DFT results

r²SCAN + SOC predicts that conduction electrons in AlPt2Zr2Sb [I-42d, no. 122] (remark: The undoped crystal's own electrons and holes change the coefficient by 10 μV/K or more up to 10¹⁸ per cm³ at 900 K, and the second set's often at heavier doping and lower temperature too. Those values hang on the gap, and on giving electrons and holes the same relaxation time. HSE06 gives these bands a gap of 1.33 eV) has a Seebeck coefficient α for a doping density of 1e+18/cm³ at 300 K of -580 μV/K, a Seebeck coefficient α for a doping density of 1e+19/cm³ at 300 K of -384 μV/K, a Seebeck coefficient α for a doping density of 1e+20/cm³ at 300 K of -209 μV/K and a Seebeck coefficient α for a doping density of 1e+21/cm³ at 300 K of -63 μV/K.
r²SCAN+U shifted to the HSE06 gap predicts that K2Co(SO4)2·6H2O [P21/c] has a long-wavelength refractive index of 1.51, an electronic dielectric constant of 2.28, a n at 589 nm of 1.52, an optical birefringence (λ → ∞) of 0.013, a birefringence (λ = 589 nm) of 0.013 and an Abbe number of 80. As measured, it has a refractive index of 1.487 (monoclinic, at 589 nm, middle principal value) and a size of the birefringence of 0.0197 (monoclinic Tutton's salt, single crystal, at 589 nm).
r2SCAN meta-GGA predicts that Zr8PdP4Se8 [R-3m, no. 166] has a D_calc of 5.80 g/cm³, an energy above the convex hull of competing phases of 34 meV/atom, a cohesive energy of 5.45 eV per atom and a density of states at the Fermi level of 0.37 per eV per atom.
r²SCAN+rVV10 predicts that the (101) surface of AgZn2InTe4 [I-42m] has a γ_surf of 0.5 J/m2.
r2SCAN meta-GGA predicts that the (110) surface of α-SnF2 [C2/c] (ending in Sn over F and SnF3) has a tensile surface stress τ averaged over in-plane directions of 0.1 N/m.
r2SCAN meta-GGA gives Pt8Au [Immm] an unscreened Drude ħω_p of 7.04 eV, a minimum Drude plasma frequency over polarization directions of 6.67 eV, a quasi-static Q_LSPR (−ε_1/ε_2) at 633 nm of 1.1, a solar absorptance at zero transmittance of 21 %, a visible light transmittance of a 10 nm film of 19 % and a width of the hyperbolic region of 0.00 eV.
r2SCAN meta-GGA predicts that Pd2KO3 [R-3m, no. 166] has a bulk modulus B_0 of 70 GPa.
r²SCAN+rVV10 predicts that NpInRb2Br6 [P2_1/c, no. 14] has a net magnetization of 0.4 μ_B/atom.
GGA-PBEsol gives AuK5O2Te [P4/mmm, no. 123] a minimum optical phonon frequency ω_min at the Γ point (imaginary modes negative) of 59.05 cm-1, an ε_∞ (isotropic average) of 3.402, an average lattice thermal conductivity at 300 K of 1.462 W/m·K, a phonon thermal conductivity perpendicular to the c-axis at 300 K of 1.419 W/m·K, a c-axis component of the lattice thermal conductivity tensor at 300 K of 1.549 W/m·K and a Tr(κ_L)/3 at 300 K with zero isotopic mass variance of 1.469 W/m·K.
r²SCAN+U gives V3BaO8 [P-1, no. 2] a Ba rms displacement from equilibrium along a, ⟨u_a²⟩^(1/2), at 298 K of 0.112 Å, a u_rms(Ba) along b at 298 K of 0.113 Å, a 298 K rms displacement ⟨u_c²⟩^(1/2) of barium atoms of 0.136 Å, a V rms displacement from equilibrium along a, ⟨u_a²⟩^(1/2), at 298 K of 0.077 Å and a u_rms(V) along b at 298 K of 0.077 Å.
r²SCAN+rVV10 predicts that PtCa4 [Cmce, no. 64] has a 3d-projected local density of states at the Fermi level per eV per calcium atom of 0.44 and a 5d-projected local density of states at the Fermi level per eV per platinum atom of 0.038.
r²SCAN+rVV10 gives the VN(100) [Fm-3m]/Co2Si(001) [Pnma] interface an interfacial work of separation of 2.47 J/m2, a minimum interfacial distance of 1.85 Å and a junction contact potential of -1.14 eV.
MACE-MPA-0 (machine-learned potential) gives CoHfP [P-6m2, no. 187] a minimum optical phonon frequency ω_min at the Γ point (imaginary modes negative) of 125.8 cm-1.
HSE06 hybrid DFT predicts that Ga3In4As6Sb [R3m, no. 160] (remark: doubtful: it includes the strain energy of another functional's geometry) has a formation energy from the elements of -0.3 eV per atom.
r²SCAN on a learned potential's paths gives vacancy-mediated Sn self-diffusion in beta-tin (path: the easiest) a migration energy ΔE_m of 0.12 eV.
HSE06 + SOC predicts that p-type carriers in Zn3Se2S [Cc, no. 9] has a Seebeck coefficient α for a doping density of 1e+18/cm³ at 600 K of 617 μV/K, a Seebeck coefficient α for a doping density of 1e+19/cm³ at 600 K of 420 μV/K, a Seebeck coefficient α for a doping density of 1e+20/cm³ at 600 K of 234 μV/K and a Seebeck coefficient α for a doping density of 1e+21/cm³ at 600 K of 97 μV/K.
r²SCAN+rVV10 predicts that Ga4GeSb2Te [I-42m] has a single-axis rms displacement u_rms (Ga, 298 K) of 0.108 Å, a single-axis rms displacement u_rms (Ge, 298 K) of 0.101 Å, a single-axis rms displacement u_rms (Sb, 298 K) of 0.098 Å and a single-axis rms displacement u_rms (Te, 298 K) of 0.097 Å.
G0W0 from r²SCAN predicts that silver pyrosilicate (Ag6Si2O7) [P2/c, no. 13] has a N_v*K* (electrons, G_0W_0) of 1.1, a minimum eigenvalue of the G0W0 electron effective mass tensor of 0.38 m_e, a G0W0 electron effective mass along the heaviest direction of 0.88 m_e, an assured Fermi surface complexity factor for electrons from G0W0 of 1.1 and an assured conduction-band density of states effective mass in the G0W0 approximation of 0.54 m_e.
HSE06 hybrid DFT predicts that Tl3Rb3GeO8 [R-3m, no. 166] has a computed lowest direct bandgap of 2.17 eV, a computed band gap in the presence of spin-orbit coupling of 2.06 eV and a computed minimum direct band gap with spin-orbit coupling of 2.17 eV.
WC predicts that Sn4AgAu2 [R-3m, no. 166] (using the Pt2AgSn4 cell parameters) has a mean density of states in a window of roughly ±0.2 eV centred on E_F of 0.391 states/eV per atom.
HISS+SOC predicts that GaYOSe2 [P4/nmm, no. 129] (using the YInOSe2 cell parameters) has a computed energy band gap of 1.9 eV.
r²SCAN+rVV10 predicts that InCuY2Te4 [Cmcm, no. 63] has an elastic modulus c44 of 11.9 GPa, an elastic modulus c55 of 20.8 GPa and an elastic modulus c66 of 35.9 GPa.
r²SCAN+rVV10 gives Sb8Se3S9 [P-1] a shear modulus of elasticity of 16.1 GPa, an E-modulus of 40.8 GPa, a Poisson ratio (ν) of 0.27, a D_calc of 4.91 g/cm³, a B of 26.1 GPa and a universal anisotropy of 1.8.
r²SCAN+U gives MnBO3 [C2/c] (at 300 K) a median group velocity of heat-carrying phonons along the direction of lowest thermal conductivity of 2.4 km s⁻¹ and a median lifetime of phonons carrying heat along the worst-conducting direction of 5.4 ps.